Simulation summary

Crystal & Symmetry & System & Theory & Magnetic-ion share of the DOS at whichever edge of that gap has the smaller share [%] \\
\hline
KNiO$_{2}$ & C2/m & double counting: following, kelvin: 600 & PBEsol+DMFT at 600 K & 50 \\
Tl$_{3}$FeCl$_{5}$ & I422 & - & PBEsol+DMFT at 600 K & 24 \\
K2MnV2O7 & P-421m & double counting: following, kelvin: 600 & PBEsol+DMFT at 600 K & 0.0 \\
chromium antimony trisulfide & Pnma & double counting: following, kelvin: 600 & PBEsol+DMFT at 600 K & 49 \\
ilmenite nickel titanate & - & - & PBEsol+DMFT at 600 K & 3 \\
manganese pyroantimonate & Fd$\bar{3}$m & - & PBEsol+DMFT at 600 K & 0.0 \\
monoclinic lanthanum nickel manganite & - & double counting: following, kelvin: 600 & PBEsol+DMFT at 600 K & 45 \\
NaAgMnI4 & I-4 & - & PBEsol+DMFT at 600 K & 6 \\
CsMnVSe$_{3}$ & Cmcm & double counting: following, kelvin: 600 & PBEsol+DMFT at 600 K & 0.0 \\
iron(II) sulfide & Pnma & double counting: following, kelvin: 600 & PBEsol+DMFT at 600 K & 0.0 \\
Ba$_{2}$CoMnO$_{6}$ & P2/c & - & PBEsol+DMFT at 600 K & 0.0 \\